[r2SCAN+rVV10] In₃₁Bi₂₉O (#8): unit cell volume (Z = 2) = 3671 Å³, volume per atom = 30.09 Å³
[PET-OMat-S+D3(BJ) (machine-learned potential)] Ba3ZrSn2O9 (P4/mmm): unit cell volume = 219.0 Å³, number of atoms in the cell = 15
[PET-OMAD-S (machine-learned potential)] KNa2Cl3 (P-3m1): unit cell volume (6 atoms) = 147.8 Å³, volume per atom = 24.63 Å³
[SevenNet-0 (machine-learned potential)] RuCo₃ (#187): unit cell volume = 47.65 Å³, number of atoms in the cell = 4, volume per atom = 11.91 Å³
[HSE] tetragonal calcium titanium trioxide perovskite: unit cell volume = 222.9 Å³, number of atoms in the cell = 20
[r2SCANh] BeCdGe₂P₄ (#82): unit cell volume = 316.5 Å³, number of formula units Z = 2, volume per atom = 19.78 Å³
[r²SCAN] BaPt3Au2 (P6/mmm): unit cell volume (Z = 1) = 121.9 Å³
[GGA-PBEsol] Cd₂TaNbO₇ (#8): unit cell volume (22 atoms) = 339.1 Å³, volume per atom = 15.41 Å³
[GGA-PBE] Cs2HF (R-3m): unit cell volume (hexagonal axes) = 368.2 Å³, number of formula units Z = 3
[SevenNet-0 (machine-learned potential)] Al (Fm-3m): unit cell volume = 65.83 Å³, number of atoms in the cell = 4
[HSE12] HfCr₂SiC₄ (#156): unit cell volume (Z = 1) = 90.58 Å³
[r2SCAN+rVV10] CsLiMgPo₂ (#119): unit cell volume (10 atoms) = 352.4 Å³
[r2SCAN+rVV10] GdBi3O4Cl4 (Pmm2): unit cell volume (12 atoms) = 219.6 Å³, volume per atom = 18.30 Å³
[BEEF-vdW] chalcopyrite silver thioaluminate: unit cell volume = 353.3 Å³, number of formula units Z = 4, volume per atom = 22.08 Å³
[Tersoff (force field)] carborundum (SiC) (#119): unit cell volume = 213.7 Å³, number of formula units Z = 10
[r2SCAN+SOC] MgHfBi (#129): unit cell volume (Z = 2) = 143.0 Å³